First-principles data

Q: What does r²SCAN give for Co<sub>5</sub>Ni<sub>2</sub>Rh (#59)?
A: The convex hull distance ΔE<sub>hull</sub> is 11 meV/atom, the cohesive energy of the solid is 4.81 eV/atom, the Fermi-level density of states is 0.55 per eV per atom, the band-structure Sommerfeld coefficient γ<sub>band</sub> is 10.48 mJ/(mol K²) and the crystallographic density D<sub>x</sub> is 9.62 g/cm3.

Q: What does r2SCAN+rVV10 give for glassy Se<sub>0.54</sub>As<sub>0.46</sub> (remark: a learned potential made the glass)?
A: The S<sub>vib</sub>(300 K) is 5.00 k_B per atom and the zero-point energy is 26.4 meV/atom.

Task: estimate the r²SCAN result for NiCrTiS<sub>4</sub> (#74).
Answer: isochoric molar heat capacity at 50 K 26.6 J/(mol K), isochoric molar heat capacity at 100 K 78.4 J/(mol K), isochoric molar heat capacity at 200 K 135.1 J/(mol K), isochoric molar heat capacity at 298 K 154.7 J/(mol K), isochoric molar heat capacity at 600 K 169.4 J/(mol K) and isochoric molar heat capacity at 1000 K 172.9 J/(mol K)

Q: What does r²SCAN give for Ti5Fe4Ir (P4/mmm)?
A: The convex hull distance ΔE<sub>hull</sub> is 19 meV/atom, the cohesive energy of the solid is 5.31 eV/atom, the Fermi-level density of states is 0.55 per eV per atom, the band-structure Sommerfeld coefficient γ<sub>band</sub> is 13.0 mJ/(mol K²), the crystallographic density D<sub>x</sub> is 7.93 g/cm3 and the DFT+SOC formation energy is -0.385 eV/atom.

Task: estimate the PBEsol+DMFT result for RhCo7 (P-6m2).
Answer: Sommerfeld coefficient γ 106.08 mJ/(mol K²)

Q: What does r²SCAN give for ordered Ta<sub>1.5</sub>Nb<sub>0.5</sub>InC (#156)?
A: The convex hull distance ΔE<sub>hull</sub> is 43 meV/atom, the cohesive energy of the solid is 6.77 eV/atom, the Fermi-level density of states is 0.40 per eV per atom, the band-structure Sommerfeld coefficient γ<sub>band</sub> is 3.80 mJ/(mol K²), the crystallographic density D<sub>x</sub> is 11.85 g/cm3 and the DFT+SOC formation energy is -0.484 eV/atom.

Q: What does r²SCAN give for Sc3Co2IrSn3 (P-62m)?
A: The convex hull distance ΔE<sub>hull</sub> is 72 meV/atom, the cohesive energy of the solid is 4.82 eV/atom, the Fermi-level density of states is 0.44 per eV per atom, the band-structure Sommerfeld coefficient γ<sub>band</sub> is 9.27 mJ/(mol K²), the crystallographic density D<sub>x</sub> is 8.01 g/cm3 and the DFT+SOC formation energy is -0.542 eV/atom.

Task: estimate the r2SCAN+rVV10 result for Sn3Bi2 (Immm).
Answer: convex hull distance ΔE<sub>hull</sub> 144 meV/atom, cohesive energy of the solid 2.95 eV/atom, Fermi-level density of states 0.49 per eV per atom, band-structure Sommerfeld coefficient γ<sub>band</sub> 5.85 mJ/(mol K²), crystallographic density D<sub>x</sub> 8.72 g/cm3 and DFT+SOC formation energy 0.145 eV/atom

Task: estimate the PBEsol+DMFT result for delta-Al<sub>3</sub>Ni<sub>2</sub>.
Answer: Sommerfeld coefficient γ 3.360 mJ/(mol K²)

Task: estimate the r²SCAN result for Sr<sub>2</sub>IrCuN (#123).
Answer: convex hull distance ΔE<sub>hull</sub> 47 meV/atom, cohesive energy of the solid 4.33 eV/atom, Fermi-level density of states 0.38 per eV per atom, band-structure Sommerfeld coefficient γ<sub>band</sub> 4.50 mJ/(mol K²), crystallographic density D<sub>x</sub> 6.81 g/cm3 and DFT+SOC formation energy -0.444 eV/atom

Q: What does PBEsol+DMFT give for NbSiSb (#129)?
A: The Sommerfeld coefficient γ is 1.356 mJ/(mol K²).

Task: estimate the r²SCAN result for K<sub>2</sub>Na(O<sub>2</sub>)<sub>2</sub> (#72).
Answer: convex hull distance ΔE<sub>hull</sub> 0.0 meV/atom, cohesive energy of the solid 3.11 eV/atom, Fermi-level density of states 0.05 per eV per atom, band-structure Sommerfeld coefficient γ<sub>band</sub> 0.77 mJ/(mol K²) and crystallographic density D<sub>x</sub> 2.61 g/cm3

Q: What does r2SCAN+rVV10 give for AgCr2Te4 (Fd-3m)?
A: The vibrational entropy at 50 K is 42.7 J/(mol K), the vibrational entropy at 100 K is 112.0 J/(mol K), the vibrational entropy at 200 K is 212.1 J/(mol K), the vibrational entropy at 298 K is 277.9 J/(mol K), the vibrational entropy at 600 K is 396.9 J/(mol K) and the vibrational entropy at 1000 K is 485.8 J/(mol K).

Task: estimate the PBEsol+DMFT result for Ni<sub>5</sub>AlSe<sub>2</sub> (#139) (+0.75% biaxial strain parallel to (001)).
Answer: Sommerfeld coefficient γ 14.288 mJ/(mol K²)

Task: estimate the r2SCAN+rVV10 result for glassy Al<sub>0.8</sub>P<sub>0.2</sub>O<sub>x</sub> (remark: a learned potential made the glass).
Answer: S<sub>vib</sub>(300 K) 1.64 k_B per atom and zero-point energy 96.3 meV/atom

Task: estimate the r2SCAN+rVV10 result for K<sub>4</sub>ZrTe<sub>4</sub> (#137).
Answer: vibrational entropy at 50 K 99.0 J/(mol K), vibrational entropy at 100 K 210.6 J/(mol K), vibrational entropy at 200 K 350.1 J/(mol K), vibrational entropy at 298 K 436.5 J/(mol K), vibrational entropy at 600 K 591.3 J/(mol K) and vibrational entropy at 1000 K 705.6 J/(mol K)

Q: What does r²SCAN give for CaMgNiH4 (P213)?
A: The vibrational entropy at 50 K is 7.7 J/(mol K), the vibrational entropy at 100 K is 29.4 J/(mol K), the vibrational entropy at 200 K is 70.7 J/(mol K), the vibrational entropy at 298 K is 105.7 J/(mol K), the vibrational entropy at 600 K is 189.0 J/(mol K) and the vibrational entropy at 1000 K is 264.6 J/(mol K).

Q: What does r²SCAN give for Ru<sub>2</sub>NbAl (#123)?
A: The convex hull distance ΔE<sub>hull</sub> is 94 meV/atom, the cohesive energy of the solid is 6.31 eV/atom, the Fermi-level density of states is 0.27 per eV per atom, the band-structure Sommerfeld coefficient γ<sub>band</sub> is 2.52 mJ/(mol K²) and the crystallographic density D<sub>x</sub> is 9.17 g/cm3.

Q: What does r²SCAN give for Sr6Ga2RuO12 (C2/m)?
A: The isochoric molar heat capacity at 50 K is 82 J/(mol K), the isochoric molar heat capacity at 100 K is 216 J/(mol K), the isochoric molar heat capacity at 200 K is 370 J/(mol K), the isochoric molar heat capacity at 298 K is 435 J/(mol K), the isochoric molar heat capacity at 600 K is 498 J/(mol K) and the isochoric molar heat capacity at 1000 K is 514 J/(mol K).

Q: What does r²SCAN give for Nb<sub>2</sub>BeB (#38)?
A: The convex hull distance ΔE<sub>hull</sub> is 0.0 meV/atom, the cohesive energy of the solid is 6.28 eV/atom, the Fermi-level density of states is 0.41 per eV per atom, the band-structure Sommerfeld coefficient γ<sub>band</sub> is 3.84 mJ/(mol K²) and the crystallographic density D<sub>x</sub> is 6.98 g/cm3.

Q: What does r²SCAN give for SrGeS<sub>2</sub> (#26)?
A: The vibrational entropy at 50 K is 14.8 J/(mol K), the vibrational entropy at 100 K is 47.2 J/(mol K), the vibrational entropy at 200 K is 100.0 J/(mol K), the vibrational entropy at 298 K is 136.0 J/(mol K), the vibrational entropy at 600 K is 203.2 J/(mol K) and the vibrational entropy at 1000 K is 253.6 J/(mol K).

Task: estimate the PBEsol result for ScAgS<sub>2</sub> (#113).
Answer: lowest zone-centre optic mode frequency (negative when imaginary) 52.95 cm^-1, α<sub>V</sub>/3 (300 K) 14.01 10⁻⁶/K, linear thermal expansivity normal to the c-axis at 300 K 26.30 10⁻⁶/K, linear expansion coefficient α<sub>∥c</sub> at 300 K -10.59 10⁻⁶/K, Grüneisen parameter at 300 K 1.633 and C<sub>p</sub> at 300 K 94.20 J/(mol K)

Q: What does r²SCAN give for Sc<sub>4</sub>Mg<sub>5</sub> (#139)?
A: The convex hull distance ΔE<sub>hull</sub> is 12 meV/atom, the cohesive energy of the solid is 2.77 eV/atom, the Fermi-level density of states is 0.62 per eV per atom, the band-structure Sommerfeld coefficient γ<sub>band</sub> is 13.14 mJ/(mol K²) and the crystallographic density D<sub>x</sub> is 2.36 g/cm3.

Task: estimate the r²SCAN result for EuU4N5 (R-3m).
Answer: convex hull distance ΔE<sub>hull</sub> 21 meV/atom, cohesive energy of the solid 6.30 eV/atom, Fermi-level density of states 0.73 per eV per atom, band-structure Sommerfeld coefficient γ<sub>band</sub> 17.2 mJ/(mol K²), crystallographic density D<sub>x</sub> 12.9 g/cm3 and DFT+SOC formation energy -1.540 eV/atom

Task: estimate the r²SCAN result for La<sub>5</sub>Mg<sub>4</sub>Al (#123).
Answer: convex hull distance ΔE<sub>hull</sub> 17 meV/atom, cohesive energy of the solid 3.19 eV/atom, Fermi-level density of states 0.79 per eV per atom, band-structure Sommerfeld coefficient γ<sub>band</sub> 18.6 mJ/(mol K²) and crystallographic density D<sub>x</sub> 4.42 g/cm3

Q: What does r²SCAN give for Y<sub>7</sub>Rh<sub>3</sub> (#186)?
A: The convex hull distance ΔE<sub>hull</sub> is 6 meV/atom, the cohesive energy of the solid is 5.12 eV/atom, the Fermi-level density of states is 0.62 per eV per atom, the band-structure Sommerfeld coefficient γ<sub>band</sub> is 14.5 mJ/(mol K²) and the crystallographic density D<sub>x</sub> is 5.94 g/cm3.

Q: What does PBEsol+DMFT give for VBiO3 (Pm-3m) (remark: not the ground state)?
A: The Sommerfeld coefficient γ is 47.160 mJ/(mol K²).

Task: estimate the r²SCAN result for Zr<sub>2</sub>V<sub>3</sub>Ru (#194).
Answer: convex hull distance ΔE<sub>hull</sub> 11 meV/atom, cohesive energy of the solid 5.55 eV/atom, Fermi-level density of states 0.74 per eV per atom, band-structure Sommerfeld coefficient γ<sub>band</sub> 10.44 mJ/(mol K²) and crystallographic density D<sub>x</sub> 7.32 g/cm3

Q: What does r²SCAN give for Sc<sub>3</sub>RhGaAl<sub>2</sub>Ge<sub>2</sub> (#38)?
A: The convex hull distance ΔE<sub>hull</sub> is 0.0 meV/atom, the cohesive energy of the solid is 4.83 eV/atom, the Fermi-level density of states is 0.29 per eV per atom, the band-structure Sommerfeld coefficient γ<sub>band</sub> is 6.12 mJ/(mol K²) and the crystallographic density D<sub>x</sub> is 5.41 g/cm3.

Q: What does PBEsol+DMFT give for CaNi<sub>2</sub>Sb<sub>2</sub> (#12)?
A: The Sommerfeld coefficient γ is 7.280 mJ/(mol K²).

Task: estimate the r2SCAN, harmonic, at constant volume result for Zn<sub>3</sub>InAlO<sub>6</sub> (#160).
Answer: C<sub>V</sub>(298 K) from r2SCAN harmonic phonons 209 J/(mol K)

Task: estimate the PET-MAD, harmonic, at constant volume, on a structure that the potential relaxed and DFT didn't result for Hf<sub>2</sub>SiO<sub>6</sub> (#13).
Answer: harmonic phonon heat capacity at 298 K calculated with a machine-learned potential 157.5 J/(mol K)